Simulation summary

Task: estimate the DFT-PBEsol result for Hf2FeSi (Cmcm).
Answer: magnetic moment 0.35 μB per formula unit

Q: What does DFT (r2SCAN) give for Pd5SbSe (#123)?
A: The total spin moment is 0.00 μB per formula unit.

Q: What does DFT-PBE give for CoPtNi (#107)?
A: The total spin moment is 2.77 μB/formula unit.

Q: What does r2SCAN+U give for Ca5Mg4V6O24 (#98)?
A: The net moment is 0.00 μB/formula unit.

Q: What does DFT (r2SCAN) give for CdInAlTe4 (I-4)?
A: The M_tot is 0.00 μB per formula unit.

Q: What does rev-vdW-DF2 give for ZnPdF6 (#148)?
A: The magnetic moment is 0.00 μB per formula unit.

Task: estimate the r2SCAN+rVV10 result for Rb2La3AsS4 (R-3m).
Answer: total spin moment 0.00 μB per formula unit

Q: What does DFT-PBEsol give for Pt2PdNi4 (#160) (remark: another spin order may be lower)?
A: The net moment is 3.64 μB/formula unit.

Task: estimate the PBE0 result for NiAl2GeO6 (#146) (remark: the magnetic order is undecided).
Answer: magnetic moment 0.00 μB/formula unit

Q: What does DFT (r2SCAN) give for ScPSe (#62)?
A: The net moment per formula unit is 0.00 μB.

Task: estimate the DFT (r2SCAN) result for BaNb3O6 (#123).
Answer: total magnetic moment 0.00 μB/formula unit

Task: estimate the hybrid DFT (HSE06) result for MnPt2 (#71) (remark: not the ground state).
Answer: total magnetic moment 4.74 μB per formula unit

Q: What does DFT (r2SCAN) give for MnCrAl6 (#123) (remark: another spin order may be lower)?
A: The M_tot per f.u. is 4.66 μ_B.

Task: estimate the DFT (r2SCAN) result for PtIn6Ge2O9 (#225).
Answer: magnetic moment 0.00 μB/formula unit

Q: What does DFT-PBE give for LiBaInP2 (#12)?
A: The magnetic moment is 0.00 μB/formula unit.

Q: What does DFT (r2SCAN) give for cubic SrHfO3 (Pm-3m)?
A: The total spin moment is 0.00 μB/formula unit.